Simulation summary

Within r²SCAN, SrMgSi2 (space group Pnma, No. 62) is found to have a magnitude of C_Q(Mg) of 2.95 MHz and a highest Mg NQR frequency of 0.789 MHz.
FePd8In2 (space group Immm, No. 71) was studied in r²SCAN, where its g(E_F) equals 0.57 per eV per atom.
MnGe2F6 (space group C2/c, No. 15) was studied in r2SCAN+U, where its distance to the convex hull equals 120 meV atom⁻¹ and its theoretical density equals 3.87 g/cm^3.
double perovskite NaPr2IrO6 was studied in r²SCAN, where its F_vib including zero-point energy at 50 K equals 59 meV atom⁻¹, its F_vib including zero-point energy at 100 K equals 57 meV atom⁻¹, its F_vib including zero-point energy at 200 K equals 46 meV atom⁻¹, its F_vib including zero-point energy at 298 K equals 27 meV atom⁻¹, its F_vib including zero-point energy at 600 K equals -69 meV atom⁻¹ and its F_vib including zero-point energy at 1000 K equals -251 meV atom⁻¹.
Within PBEsol, HfIrAu2 (space group P4/mmm, No. 123) is found to have an intrinsic resistivity at 300 K of 33 μΩ-cm.
amorphous Al0.65Si0.35O1.39N0.19 was studied in a learned potential, where its mass per unit volume equals 2.752 g/cm^3, its number density of atoms equals 81.797 atoms/nm³ and its mean coordination number (CN) of cations equals 4.246.
V3Mo2 (space group R-3m, No. 166) was studied in PBEsol (remark: without LO-TO splitting), where its highest phonon wavenumber at q = 0 (without LO–TO splitting) equals 277 1/cm.
Within r²SCAN, Eu3Ge5 (space group Cmcm, No. 63) is found to have a C44 of 34.6 GPa, a C55 of 36.9 GPa and a C66 of 37.9 GPa.